When tetragonal SrAg2Zn2 (I4/mmm, no. 139) is calculated with r2SCAN, the G-modulus is 13.6 GPa, the Young's modulus E is 37.8 GPa, the Poisson coefficient is 0.39, the D_calc is 6.67 g/cm3, the bulk modulus (K) is 57.9 GPa and the universal anisotropy index A^U is 2.5.
We ran r2SCAN on HfCo2SiB (I4mm) and found that its hafnium 5d occupation number per atom is 3.1, its normalized first moment of the occupied Hf 5d projected density of states about E_F is -3.41 eV, its cobalt 3d occupation number per atom is 7.9, its normalized first moment of the occupied Co 3d projected density of states about E_F is -2.30 eV, its silicon 3p occupation number per atom is 2.9 and its normalized first moment of the occupied Si 3p projected density of states about E_F is -4.45 eV.
When rhombohedral Hf2Co3Al (R-3m, no. 166) is calculated with HSE06, the lowest q = 0 optical phonon frequency ν_opt (minus sign if imaginary) is 91.91 cm⁻¹.
We ran r2SCAN+rVV10 on the (021) facet of monoclinic CsBa2AgHg2Te2Se2F2 (Cm, no. 8) and found that its γ_surf is 0.5 J/m^2.
When cubic PbTcO3 (Fd-3m, no. 227) is calculated with r2SCAN, the volume dependence of the magnetic moment, ∂ln m/∂ln V is 0.03 and the bulk modulus (K) is 162 GPa.
We ran HSE06 on CoGaAl2 (Cmcm) and found that its calculated electronic band gap is 0.0 eV.
When Rh(001) on LaInO3(001) (orthorhombic perovskite structure) is calculated with r2SCAN+rVV10, the interfacial separation is 1.48 Å.
When rhombohedral Rb2SnTe3O12 (R-3m, no. 166) is calculated with r2SCAN, the formation energy is -1.4 eV per atom.
We ran r2SCAN+rVV10 on cubic Eu6In2NH (Fm-3m, no. 225) and found that its indium 5p occupation number per atom is 2.2, its normalized first moment of the occupied In 5p projected density of states about E_F is -1.01 eV, its nitrogen 2p occupation number per atom is 3.9, its normalized first moment of the occupied N 2p projected density of states about E_F is -3.01 eV, its hydrogen 1s occupation number per atom is 1.2 and its normalized first moment of the occupied H 1s projected density of states about E_F is -4.67 eV.
When CuNbF6 (R-3) is calculated with r2SCAN + spin-orbit coupling, the r²SCAN bandgap including SOC is 0.89 eV.
We ran r2SCAN on tetragonal La2MgNi4Sn3 (P-4m2, no. 115) and found that its volume-specific absorption cross-section σ_abs/V of a small sphere in H₂O (400–700 nm) is 22 μm²/μm³ and its volume-specific absorption cross-section σ_abs/V of a small sphere in H₂O (700–1350 nm) is 7.3 μm²/μm³.
We ran HISS on monoclinic ordered HfTe1.5Se2.5 (Pm, no. 6) and found that its calculated electronic band gap is 0.0 eV.
When the Ba 3d core level of rhombohedral BaBiO3 (R-3, no. 148) (reference: barium, in space group 229) is calculated with r2SCAN, the core-level binding energy referenced to the VBM is 779.29 eV, the core-level shift is -1.21 eV, the initial-state contribution to the core-level shift is -2.82 eV and the final-state contribution to the core-level shift is 1.60 eV.
We ran r2SCAN+rVV10 on the (013) surface of La4C2Br5 (Immm) (ending in Br (out of LaBr2) over La (out of La2Br), LaBr (out of LaBr2) and C) and found that its WF is 2.4 eV.
When Mn4O7F (C2) is calculated with r2SCAN+U, the F atomic magnetic moment μ(F) is 0.04 μB.
When monoclinic Sr6Bi2PS (P2_1/c, no. 14) is calculated with r2SCAN+rVV10, the magnetization M is 0.1 μB per atom.